DFT results

crystal  space group  functional  result
FeMoO4  F-43m  DFT (PBE)  unit cell volume 619.2 Å³; number of formula units Z 4
RbAg2AsCl8  P-1  r²SCAN+rVV10  unit cell volume 304.6 Å³; number of atoms in the cell 12
Cu2Sb  P4/nmm  MS2  unit cell volume (6 atoms) 94.62 Å³; volume per atom 15.77 Å³
Ag3Zn3Sn2  Pmm2  DFT (PBE)  unit cell volume 156.0 Å³; number of atoms in the cell 8
Tl2ScCl5  Cmcm  r²SCAN+rVV10  unit cell volume (32 atoms) 1070 Å³
ScW2Tc3  P4/mmm  r2SCAN meta-GGA  unit cell volume (6 atoms) 94.26 Å³
Y2Rh6SiB  Fm-3m  r2SCAN meta-GGA  unit cell volume (40 atoms) 636.0 Å³
Ce2HfO6  P-3m1  SevenNet-0+D3(BJ) (machine-learned potential)  unit cell volume (Z = 1) 112.0 Å³
YPd6Tl  Fm-3m  r2SCAN meta-GGA  unit cell volume 538.9 Å³; number of formula units Z 4
RbYSnS3  Pnma  r²SCAN+rVV10  unit cell volume (Z = 4) 712.1 Å³
V2Ti2O7  P-1  r2SCAN meta-GGA  unit cell volume 132.2 Å³; number of atoms in the cell 11; volume per atom 12.02 Å³
BaScAuTe3  P21/m  r2SCAN meta-GGA  unit cell volume (12 atoms) 377.3 Å³
Sr2Sn4SbAs3  Cm  DFT (PBEsol)  unit cell volume 564.2 Å³; number of formula units Z 2
CaGa2S2Se2  Cccm  r²SCAN+rVV10  unit cell volume (28 atoms) 653.6 Å³; volume per atom 23.34 Å³
SrCu2PbSb2  P-3m1  PET-MAD-S 1.6 (machine-learned potential)  unit cell volume 152.1 Å³; number of formula units Z 1
Ti8BC7  Fm-3m  r2SCAN meta-GGA  unit cell volume 657.9 Å³; number of formula units Z 4
Pb7GaSn  P312  OFR2  unit cell volume (Z = 1) 257.3 Å³
EuSnP  P4/nmm  r²SCAN+rVV10  unit cell volume (Z = 2) 156.1 Å³
CoNi2Ag3Al6  Pm  DFT (PBEsol)  unit cell volume 164.5 Å³; number of formula units Z 1; volume per atom 13.71 Å³
InGa4BP6  P3m1  PET-MAD-S 1.6+D3(BJ) (machine-learned potential)  unit cell volume (12 atoms) 232.1 Å³; volume per atom 19.34 Å³
MgZnO2  R3m  rigid-ion Morse (force field)  unit cell volume (hexagonal axes) 285.1 Å³; number of formula units Z 6
CaBiCr2O8  F222  r²SCAN+U  unit cell volume 664.3 Å³; number of formula units Z 4; volume per atom 13.84 Å³
Ag2HgSiS2Se2  Fmm2  DFT-LDA  unit cell volume 721.7 Å³; number of atoms in the cell 32
CsGaSe2  C2/c  r²SCAN+SOC  unit cell volume (16 atoms) 559.7 Å³; volume per atom 34.98 Å³